formula  symmetry  method  elastic stiffness coefficient c44 [GPa]  Voigt-Reuss-Hill Poisson ratio ν_VRH  polycrystalline longitudinal sound velocity [km s⁻¹]  aggregate shear-wave velocity VS [km s⁻¹]  Debye temperature from elastic constants [K]
Mg3Y3IrSi2  P-62m  PET-OMat-S (machine-learned potential)  61.91  0.229  5.335  3.162  376.4